* Ce4O10W in #87: r2SCAN+U EFG Vzz (W) 0.53 ×10²¹ V/m², W-site field-gradient asymmetry parameter 0.00
* Al5Zn in #187: PET-MAD-S 1.6 (machine-learned potential) softest optical mode frequency at q = 0 (negative if unstable) 35.67 cm^-1
* SSe2 in #4, -3.6% biaxial strain in the (001) plane: MN15-L (remark: doubtful) me* 0.62 m_e
* Cr2Ru in #227: r2SCAN (remark: metallic, and in good metals electrons carry most of the heat) Pugh ratio (K/G) 2.15, longitudinal acoustic velocity 6.88 km s⁻¹, S-wave velocity VS 3.68 km s⁻¹, average acoustic velocity 4.11 km s⁻¹, Debye temp. 534 K, minimum lattice thermal conductivity κ_min 1.5 W/(m·K)
* cubic ScPd3(110) grown on tetragonal Si3Ge(112) [diamond structure (110)]: r2SCAN+rVV10 (remark: this method failed a lab check: work of separation) interface separation energy 3.24 J/m^2
* Co5As in Cmmm: LDA magnetization M 0.90 μB/atom
* a-Al25Si12.5O62.5 (at.%), Cr_Al defect, mean over sites: r2SCAN (remark: the same calculation in HSE06 failed its lab check; a learned potential made the glass) trap level Et − Ev (2+/+) -0.12 eV, trap level Et − Ev (+/0) 1.17 eV, trap level Et − Ev (0/-) 3.18 eV
* Ga5InN6 in #10: r2SCAN mean bond length between the Ga site and its 6 nearest neighbours 2.138 angstrom